First-principles data

* CsBiVI6 [P312]: r²SCAN+U+rVV10 magnetization 0.081 T
* tetragonal Ca₂YMg₃ [P4/mmm]: DFT-r2SCAN hyperbolic window width 0.00 eV, average imaginary part of the interband relative permittivity (800–2500 nm) 22
* monoclinic Sb₂Se₃ [C2/m], oxygen substitutional on selenium (O_Se), 4i site at (0.12, 0, 0.96), under the growth conditions most favorable for the defect: r²SCAN+rVV10 with HSE06 band edges E_form at the VBM (q = +2) 1.28 eV, E_form at the VBM (q = 0) 0.85 eV
* orthorhombic Ti₂ZnO [Cmcm], (001) slab, d_slab = 8.2 Å: v2-sregTM density of states within about 0.2 eV of the Fermi energy 0.670 states/eV per atom